[r2SCAN+rVV10] thorium technetium iodide ThTcI (#166): E above hull = 0.0 meV atom⁻¹, cohesive energy E_c = 5.58 eV/atom, D(E_F) = 0.63 per eV per atom, band-structure Sommerfeld coefficient γ_band = 4.41 mJ/(mol K²), crystallographic density D_x = 8.32 g/cc, energy of formation including the spin-orbit interaction = -0.754 eV/atom
[r2SCAN] Pd6CuIn (P4/mmm): E above hull = 33 meV atom⁻¹, cohesive energy E_c = 4.12 eV/atom, D(E_F) = 0.92 per eV per atom, band-structure Sommerfeld coefficient γ_band = 17.36 mJ/(mol K²), crystallographic density D_x = 11.26 g/cc
[r2SCAN] intermetallic BaYIn (#129): E above hull = 10 meV atom⁻¹, cohesive energy E_c = 3.33 eV/atom, D(E_F) = 0.23 per eV per atom, band-structure Sommerfeld coefficient γ_band = 1.65 mJ/(mol K²), crystallographic density D_x = 4.86 g/cc
[r2SCAN] yttrium palladium silicide Y₂Pd₂Si (#15): E above hull = 74 meV atom⁻¹, cohesive energy E_c = 5.15 eV/atom, D(E_F) = 0.39 per eV per atom, band-structure Sommerfeld coefficient γ_band = 4.60 mJ/(mol K²), crystallographic density D_x = 6.99 g/cc
[r2SCAN] La3AgZn2 (P4/mmm): E above hull = 0.0 meV atom⁻¹, cohesive energy E_c = 3.25 eV/atom, D(E_F) = 0.89 per eV per atom, band-structure Sommerfeld coefficient γ_band = 12.54 mJ/(mol K²), crystallographic density D_x = 6.75 g/cc
[r2SCAN+rVV10] calcium molybdenum telluride CaMo₆Te₆ (#174): E above hull = 1 meV atom⁻¹, cohesive energy E_c = 4.59 eV/atom, D(E_F) = 0.15 per eV per atom, band-structure Sommerfeld coefficient γ_band = 4.5 mJ/(mol K²), crystallographic density D_x = 6.96 g/cc, energy of formation including the spin-orbit interaction = -0.483 eV/atom
[r2SCAN] V2FeAl (I4/mmm): E above hull = 59 meV atom⁻¹, cohesive energy E_c = 4.61 eV/atom, D(E_F) = 0.61 per eV per atom, band-structure Sommerfeld coefficient γ_band = 5.72 mJ/(mol K²), crystallographic density D_x = 5.81 g/cc
[r2SCAN] Sr₂Co₂P₂N (#12): E above hull = 98 meV atom⁻¹, cohesive energy E_c = 4.34 eV/atom, D(E_F) = 0.23 per eV per atom, band-structure Sommerfeld coefficient γ_band = 3.85 mJ/(mol K²), crystallographic density D_x = 5.03 g/cc
[r2SCAN] lanthanum nickel bismuth antimonide La₂Ni₄BiSb₃ (#115): E above hull = 21 meV atom⁻¹, cohesive energy E_c = 4.31 eV/atom, D(E_F) = 0.46 per eV per atom, band-structure Sommerfeld coefficient γ_band = 10.8 mJ/(mol K²), crystallographic density D_x = 8.72 g/cc, energy of formation including the spin-orbit interaction = -0.654 eV/atom
[r2SCAN] intermetallic Mg₂Pd₅Au₂ (#12): E above hull = 41 meV atom⁻¹, cohesive energy E_c = 3.86 eV/atom, D(E_F) = 0.40 per eV per atom, band-structure Sommerfeld coefficient γ_band = 8.46 mJ/(mol K²), crystallographic density D_x = 11.39 g/cc, energy of formation including the spin-orbit interaction = -0.448 eV/atom
[r2SCAN] intermetallic Ni₁₂ZnSn₃ (#123): E above hull = 16 meV atom⁻¹, cohesive energy E_c = 4.31 eV/atom, D(E_F) = 0.64 per eV per atom, band-structure Sommerfeld coefficient γ_band = 24.2 mJ/(mol K²), crystallographic density D_x = 9.60 g/cc, energy of formation including the spin-orbit interaction = -0.117 eV/atom
[r2SCAN] LiHgCdF6 (P312): E above hull = 77 meV atom⁻¹, cohesive energy E_c = 2.96 eV/atom, D(E_F) = 0.20 per eV per atom, band-structure Sommerfeld coefficient γ_band = 4.23 mJ/(mol K²), crystallographic density D_x = 5.98 g/cc, energy of formation including the spin-orbit interaction = -2.033 eV/atom
[r2SCAN] intermetallic TaRuAu (#107): E above hull = 68 meV atom⁻¹, cohesive energy E_c = 6.11 eV/atom, D(E_F) = 0.09 per eV per atom, band-structure Sommerfeld coefficient γ_band = 0.63 mJ/(mol K²), crystallographic density D_x = 16.24 g/cc, energy of formation including the spin-orbit interaction = -0.240 eV/atom
[r2SCAN] intermetallic La₃Ni₃Ga (#63): E above hull = 18 meV atom⁻¹, cohesive energy E_c = 4.48 eV/atom, D(E_F) = 0.84 per eV per atom, band-structure Sommerfeld coefficient γ_band = 13.86 mJ/(mol K²), crystallographic density D_x = 7.42 g/cc
[r2SCAN+rVV10] Ag3SnCl8 (C222): E above hull = 13 meV atom⁻¹, cohesive energy E_c = 2.83 eV/atom, D(E_F) = 0.43 per eV per atom, band-structure Sommerfeld coefficient γ_band = 12.1 mJ/(mol K²), crystallographic density D_x = 4.08 g/cc, energy of formation including the spin-orbit interaction = -0.869 eV/atom
[r2SCAN] Sr2Au4Ge3Sb (P-4m2): E above hull = 67 meV atom⁻¹, cohesive energy E_c = 3.66 eV/atom, D(E_F) = 0.36 per eV per atom, band-structure Sommerfeld coefficient γ_band = 8.6 mJ/(mol K²), crystallographic density D_x = 9.57 g/cc, energy of formation including the spin-orbit interaction = -0.529 eV/atom
[r2SCAN] intermetallic Pd₃Pt₄Zn (#12): E above hull = 19 meV atom⁻¹, cohesive energy E_c = 4.76 eV/atom, D(E_F) = 1.19 per eV per atom, band-structure Sommerfeld coefficient γ_band = 22.40 mJ/(mol K²), crystallographic density D_x = 16.22 g/cc, energy of formation including the spin-orbit interaction = -0.196 eV/atom
[r2SCAN] Y3Cu2Zn (P-3m1): E above hull = 19 meV atom⁻¹, cohesive energy E_c = 3.87 eV/atom, D(E_F) = 0.59 per eV per atom, band-structure Sommerfeld coefficient γ_band = 8.40 mJ/(mol K²), crystallographic density D_x = 5.95 g/cc
[r2SCAN] intermetallic PtCu₂Ga₂ (#12): E above hull = 71 meV atom⁻¹, cohesive energy E_c = 4.14 eV/atom, D(E_F) = 0.26 per eV per atom, band-structure Sommerfeld coefficient γ_band = 3.10 mJ/(mol K²), crystallographic density D_x = 11.34 g/cc, energy of formation including the spin-orbit interaction = -0.296 eV/atom
[r2SCAN] intermetallic Zr₉Ta₄Pt (#194): E above hull = 26 meV atom⁻¹, cohesive energy E_c = 6.49 eV/atom, D(E_F) = 1.13 per eV per atom, band-structure Sommerfeld coefficient γ_band = 37.2 mJ/(mol K²), crystallographic density D_x = 9.49 g/cc, energy of formation including the spin-orbit interaction = -0.162 eV/atom
[r2SCAN] intermetallic YPd₇Ga₂ (#139): E above hull = 54 meV atom⁻¹, cohesive energy E_c = 4.54 eV/atom, D(E_F) = 0.17 per eV per atom, band-structure Sommerfeld coefficient γ_band = 3.9 mJ/(mol K²), crystallographic density D_x = 9.71 g/cc
[r2SCAN] intermetallic Ti₆MoRu₅ (#71): E above hull = 14 meV atom⁻¹, cohesive energy E_c = 6.15 eV/atom, D(E_F) = 0.42 per eV per atom, band-structure Sommerfeld coefficient γ_band = 11.9 mJ/(mol K²), crystallographic density D_x = 8.43 g/cc
[r2SCAN] intermetallic Sc₂TaFe (#44): E above hull = 156 meV atom⁻¹, cohesive energy E_c = 5.08 eV/atom, D(E_F) = 0.66 per eV per atom, band-structure Sommerfeld coefficient γ_band = 6.20 mJ/(mol K²), crystallographic density D_x = 7.36 g/cc, energy of formation including the spin-orbit interaction = 0.088 eV/atom
[r2SCAN] Sr5Ni2 (C2/c): E above hull = 115 meV atom⁻¹, cohesive energy E_c = 2.52 eV/atom, D(E_F) = 0.60 per eV per atom, band-structure Sommerfeld coefficient γ_band = 9.94 mJ/(mol K²), crystallographic density D_x = 3.68 g/cc
[r2SCAN] copper hafnium sulfide Cu₃HfS₄ (#38): E above hull = 43 meV atom⁻¹, cohesive energy E_c = 4.54 eV/atom, D(E_F) = 0.50 per eV per atom, band-structure Sommerfeld coefficient γ_band = 9.36 mJ/(mol K²), crystallographic density D_x = 5.77 g/cc, energy of formation including the spin-orbit interaction = -0.801 eV/atom
[r2SCAN] BaBiO3 (Imma): E above hull = 13 meV atom⁻¹, cohesive energy E_c = 4.55 eV/atom, D(E_F) = 0.18 per eV per atom, band-structure Sommerfeld coefficient γ_band = 2.05 mJ/(mol K²), crystallographic density D_x = 7.90 g/cc, energy of formation including the spin-orbit interaction = -1.885 eV/atom; vs experiment: BaBiO3 (orthorhombic): density = 7.88 g/cm³
[r2SCAN+rVV10] yttrium scandium telluride YScTe₂ (#166): E above hull = 59 meV atom⁻¹, cohesive energy E_c = 4.80 eV/atom, D(E_F) = 0.66 per eV per atom, band-structure Sommerfeld coefficient γ_band = 6.20 mJ/(mol K²), crystallographic density D_x = 5.98 g/cc, energy of formation including the spin-orbit interaction = -1.402 eV/atom
[r2SCAN] intermetallic WNi₄Ru (#216): E above hull = 44 meV atom⁻¹, cohesive energy E_c = 5.49 eV/atom, D(E_F) = 0.46 per eV per atom, band-structure Sommerfeld coefficient γ_band = 6.60 mJ/(mol K²), crystallographic density D_x = 12.37 g/cc, energy of formation including the spin-orbit interaction = -0.002 eV/atom
[r2SCAN] intermetallic Fe₃NiRh₆ (#11): E above hull = 69 meV atom⁻¹, cohesive energy E_c = 5.21 eV/atom, D(E_F) = 0.80 per eV per atom, band-structure Sommerfeld coefficient γ_band = 18.9 mJ/(mol K²), crystallographic density D_x = 10.63 g/cc
[r2SCAN] yttrium copper silicide Y₃CuSi₃ (#12): E above hull = 31 meV atom⁻¹, cohesive energy E_c = 5.12 eV/atom, D(E_F) = 0.30 per eV per atom, band-structure Sommerfeld coefficient γ_band = 4.90 mJ/(mol K²), crystallographic density D_x = 4.91 g/cc
[r2SCAN] Sr₂Eu(BO₃)₂ (#12): E above hull = 52 meV atom⁻¹, cohesive energy E_c = 6.23 eV/atom, D(E_F) = 0.12 per eV per atom, band-structure Sommerfeld coefficient γ_band = 3.0 mJ/(mol K²), crystallographic density D_x = 5.06 g/cc
[r2SCAN] scandium manganese iron carbide ScMnFeC₂ (#119): E above hull = 249 meV atom⁻¹, cohesive energy E_c = 5.49 eV/atom, D(E_F) = 0.33 per eV per atom, band-structure Sommerfeld coefficient γ_band = 3.90 mJ/(mol K²), crystallographic density D_x = 5.86 g/cc